Compound  Symmetry  Functional  Remark  Result
In3NAs2  I-4m2  PET-MAD-S 1.6 (machine-learned potential)  -  unit cell volume 281.0 Å³; number of formula units Z 2; volume per atom 23.42 Å³
Rh2Pt2Ni3Al7  P4/mmm, #123  r²SCAN+rVV10  -  unit cell volume 180.1 Å³; number of atoms in the cell 14; volume per atom 12.86 Å³
Hf3RhCo2  Cmmm, #65  SevenNet-l3i5 (machine-learned potential)  -  unit cell volume (Z = 2) 196.0 Å³; volume per atom 16.34 Å³
LuOBr  R-3m, #166  r²SCAN+rVV10  -  unit cell volume (hexagonal axes, Z = 6) 353.5 Å³; volume per atom 19.64 Å³
MgZn4SeTe4  Imm2, #44  PET-OMat-S (machine-learned potential)  -  unit cell volume 584.9 Å³; number of atoms in the cell 20
Ba2LuCmO6  Fm-3m, #225  r2SCAN meta-GGA  -  unit cell volume (40 atoms) 642.0 Å³
GaAlBP3  Imm2  r2SCAN meta-GGA  -  unit cell volume (12 atoms) 207.6 Å³
Li2CN2  I4/mmm, #139  HSE06+D3  -  unit cell volume (10 atoms) 112.3 Å³
TaCoNiIr  Pmmm  r2SCAN meta-GGA  -  unit cell volume 52.12 Å³; number of formula units Z 1; volume per atom 13.03 Å³
MnTe2  R-3m, #166  r²SCAN+rVV10  -  unit cell volume (hexagonal axes) 242.1 Å³; number of atoms in the cell 9
anglesite (PbSO4)  Pnma  revPBE+D3  D3 may have made this false  unit cell volume (24 atoms) 333.4 Å³
LaAuO  P4/nmm, #129  vdW-DF  -  unit cell volume 132.0 Å³; number of formula units Z 2; volume per atom 22.00 Å³